At the DFT-r2SCAN level, Fe1 Mo1 Si1 [Pnma] shows a weight gain in the first step of sulfur uptake of 23.8 %.